Calculated properties

ZnPd3Ca3 [Cmcm] by r2SCAN → computed Eg 0.0 eV
Au4Rb4Se2TeS [Imm2], at p = 2 GPa by WC → computed Eg 1.8 eV
Bi2Ba4O [I4mm] by HSE06 → computed Eg 1.1 eV
Ni3Pt [Cmmm] by HSE06 → computed Eg 0.0 eV
Sn3PbTe4 [Pm-3m] by HSE06 → computed Eg 0.2 eV
EuNa2Ge6O14 [C2] by HSE06 → computed Eg 0.6 eV
AlB5N4P2 [P-6m2] by MS-B86bl → computed Eg 1.1 eV
wurtzite MgS [P63mc] by HSE06 → computed Eg 4.5 eV
SbBSe [R-3m], +4.5% biaxial strain in the (0001) plane, other dimensions held by r2SCAN+rVV10 → computed Eg 0.0 eV
tetragonal CrB [I41/amd] by HSE06 → computed Eg 0.0 eV [lab value: CrB (orthorhombic, Bf type, Cmcm): band gap 0 eV (metallic, no gap)]
CrMo2HfN4 [P3m1] by PBEsol → computed Eg 0.0 eV
InSiS3 [P-31m] by DD-RSH-CAM → computed Eg 2.6 eV